DFT results

* chalcopyrite GeP<sub>2</sub>Zn in No. 122: r2SCAN+rVV10 unit cell volume 315.4 Å³, number of formula units Z 4, volume per atom 19.71 Å³
* Ir<sub>4</sub>RhTi in No. 65: r2SCAN unit-cell volume (12 atoms) 170.6 Å³
* Cd<sub>4</sub>Hg<sub>2</sub>S<sub>5</sub>Se in No. 156: Stillinger-Weber (force field) volume of the unit cell (12 atoms) 304.9 Å³
* Rb<sub>2</sub>CuCl<sub>4</sub>·2H<sub>2</sub>O in No. 136: r2SCAN+rVV10 unit cell volume (26 atoms) 448.2 Å³
* 8H-SiC in P63mc: PBEsol volume of the unit cell (Z = 8) 165.6 Å³
* Al<sub>2</sub>SSe<sub>3</sub>Sn<sub>2</sub> in No. 42: HSE06 unit cell volume (32 atoms) 828.7 Å³
* CaF<sub>8</sub>Mg<sub>3</sub> in No. 221: PBEsol unit cell volume 129.9 Å³, number of atoms in the cell 12
* GaO<sub>4</sub>Ta in No. 12: SevenNet-0+D3(BJ) (machine-learned potential) unit cell volume (Z = 4) 304.6 Å³
* LaLuO<sub>8</sub>Ta<sub>2</sub> in No. 3: MACE-MPA-0 (machine-learned potential) volume of the unit cell (Z = 1) 159.2 Å³
* Fe<sub>4</sub>MoO<sub>12</sub>Ra<sub>3</sub> in No. 5: r2SCAN+U unit cell volume (40 atoms) 702.4 Å³
* Ag<sub>3</sub>Pd<sub>4</sub>Sb in No. 139: r2SCAN unit cell volume 263.7 Å³, number of atoms in the cell 16
* BaGa2As2O7 in R32: HSE06 unit cell volume (hexagonal axes) 626.4 Å³, number of formula units Z 3
* CoCs<sub>5</sub>O<sub>5</sub>RbZn in No. 8: r2SCAN+U+rVV10 unit cell volume (26 atoms) 642.7 Å³
* D022-TiGa3 in I4/mmm: PBEsol volume of the unit cell (8 atoms) 122.8 Å³
* InK<sub>3</sub>Se<sub>6</sub>Y<sub>2</sub> in No. 12: r2SCAN+rVV10 cell volume 674.2 Å³, number of formula units Z 2, volume per atom 28.09 Å³
* NbMo2ReS8 in P-6m2: PBE+D3(BJ) unit-cell volume (12 atoms) 210.8 Å³, volume per atom 17.56 Å³
* CsRbS<sub>3</sub> in No. 36: PBEsol+D3 conventional cell volume (Z = 4) 582.2 Å³, volume per atom 29.11 Å³
* Ca<sub>2</sub>P<sub>2</sub>S<sub>6</sub> in No. 148: r2SCAN+rVV10 conventional cell volume (hexagonal axes) 708.3 Å³, number of formula units Z 3, volume per atom 23.61 Å³
* GaS<sub>4</sub>ScSr in No. 125: HSE06 volume of the conventional unit cell (Z = 2) 350.6 Å³
* tetragonal scheelite BiO<sub>4</sub>V in No. 88: PET-MAD-S 1.6 (machine-learned potential) volume of the conventional unit cell (24 atoms) 304.4 Å³
* ilmenite-type MgGeO3 in R-3: PBE (remark: doubtful: the cell isn't fully relaxed) unit cell volume (hexagonal axes, Z = 6) 309.6 Å³
* F<sub>2</sub>LiO<sub>2</sub>V in No. 11: r2SCAN cell volume 131.0 Å³, number of formula units Z 2
* Ba<sub>3</sub>Nb<sub>2</sub>O<sub>9</sub>Sr in No. 176: r2SCAN+rVV10 unit cell volume (30 atoms) 489.0 Å³, volume per atom 16.30 Å³
* Co<sub>3</sub>La<sub>2</sub> in No. 64: PBEsol conventional cell volume 363.9 Å³, number of atoms in the cell 20, volume per atom 18.20 Å³
* KLiMgTe<sub>2</sub> in No. 8: PBEsol unit cell volume 307.6 Å³, number of formula units Z 2
* Cu<sub>8</sub>Pt<sub>3</sub> in No. 12: PET-OMat-S (machine-learned potential) unit cell volume 285.3 Å³, number of atoms in the cell 22, volume per atom 12.97 Å³
* BaMg4GeAs2 in P4/mmm: r2SCAN+rVV10 unit cell volume 192.6 Å³, number of atoms in the cell 8
* Ga<sub>2</sub>Ru<sub>3</sub>V<sub>3</sub> in No. 160: HSE06 conventional cell volume (hexagonal axes) 317.1 Å³, number of formula units Z 3
* Bi<sub>7</sub>CoSc in No. 143: r2SCAN+rVV10 cell volume 1669 Å³, number of formula units Z 6
* CaO<sub>2</sub>Zn in No. 59: PBEsol unit cell volume 92.42 Å³, number of formula units Z 2
* VSe2 in R-3m: LDA (remark: doubtful) cell volume (hexagonal axes, Z = 3) 170.6 Å³
* PSbSnZn in No. 24: r2SCAN conventional cell volume (Z = 4) 429.0 Å³